tetragonal Ta$_{3}$W$_{2}$Fe in P4/mmm, tetragonal / r2SCAN / occupation n_5d per Ta atom: 4.0 / DOS-weighted average of E − E$_{F}$ over occupied Ta 5d states: -2.43 eV / occupation n_5d per W atom: 5.0 / DOS-weighted average of E − E$_{F}$ over occupied W 5d states: -2.24 eV / occupation n_3d per Fe atom: 6.8 / DOS-weighted average of E − E$_{F}$ over occupied Fe 3d states: -2.16 eV
monoclinic RbBeTiSe$_{3}$ in P2$_{1}$/m, monoclinic / r2SCAN+rVV10 / intraband plasma frequency: 0.72 eV / r.m.s. Fermi speed: 1.65 ×10⁵ m/s / ρλ: 174 ×10⁻¹⁶ Ω m² / lowest Drude plasma frequency: 0.17 eV / ω$_{p}$,max: 1.14 eV / electrical resistivity times electron mean free path (ρ·λ) for transport along the best axis: 81.1 ×10⁻¹⁶ Ω m²
full-Heusler MnCo$_{2}$Si / PBEsol / elastic modulus C$_{12}$: 192.8 GPa / elastic modulus C$_{44}$: 159.7 GPa / maximum atom-resolved spin moment: 2.932 μ_B / ν (Hill average): 0.289 / longitudinal acoustic velocity (polycrystalline average): 7.227 km s⁻¹ / S-wave velocity of the polycrystalline material: 3.934 km s⁻¹ [measured: ordered moment = 3.57 μB (Heusler, for Mn)]
Ag2HgSnTe3S in Cm, electrons / r2SCAN+SOC (remark: The undoped crystal's own electrons and holes change the coefficient by 10 μV/K or more up to 10¹⁸ per cm³ at 300 K, up to 10¹⁹ at 600 K and up to 10¹⁹ at 900 K, and the second set's often at heavier doping and lower temperature too. Those values hang on the gap, and on giving electrons and holes the same relaxation time. r2SCAN usually makes a gap too narrow. HSE06 gives these bands a gap of 0.43 eV) / thermoelectric power at 900 K and a carrier density of 1e+18 cm⁻³: -108 μV/K / thermoelectric power at 900 K and a carrier density of 1e+19 cm⁻³: -150 μV/K / thermoelectric power at 900 K and a carrier density of 1e+20 cm⁻³: -151 μV/K